Computed values

1. intermetallic SrCuBi (space group No. 187): r2SCAN meta-GGA unit cell volume 84.23 Å³, number of atoms in the cell 3
2. Ge2TeS3 (space group I-4): r2SCAN meta-GGA unit cell volume 1305 Å³, number of formula units Z 8
3. tetragonal RhTi: r2SCAN+rVV10 unit cell volume 29.18 Å³, number of atoms in the cell 2, volume per atom 14.59 Å³
4. cadmium zinc tin arsenide CdZn7Sn8As16 (space group No. 82): HSEsol unit cell volume 1603 Å³, number of formula units Z 2
5. BaSrCu4O6 (space group C2/m): MACE-MPA-0 (machine-learned potential) unit cell volume 352.7 Å³, number of formula units Z 2
6. CaSb2O4 (space group No. 135): HSE06 hybrid DFT unit cell volume 532.0 Å³, number of formula units Z 4
7. TaIr5Al4 (space group P4/mmm): r2SCAN+rVV10 unit cell volume 137.7 Å³, number of formula units Z 1
8. lanthanum gold oxide La4Au2O (space group No. 64): r2SCAN+rVV10 unit cell volume 750.4 Å³, number of formula units Z 4
9. manganese actinium oxide MnAc2O4 (space group No. 139): DFT (PBEsol) unit cell volume (Z = 2) 200.4 Å³
10. Nb3VO10 (space group P1): HSE06 hybrid DFT unit cell volume 187.7 Å³, number of formula units Z 1
11. Ga2InPAs2 (space group No. 156): DFT (PBE) unit cell volume 147.9 Å³, number of formula units Z 1, volume per atom 24.64 Å³
12. magnesium beryllium telluride MgBe2Te3 (space group No. 9): HSEsol unit cell volume 604.8 Å³, number of formula units Z 4